Simulation summary

NbPd4Au2 (P1) / DFT-r2SCAN / energy above the convex hull 50 meV per atom / cohesive energy Ec 4.50 eV/atom / total DOS at the Fermi energy 0.52 per eV per atom / unenhanced Sommerfeld coefficient γ 8.61 mJ/(mol K²) / crystal density 13.62 g/cm3 / ΔEf with SOC -0.271 eV/atom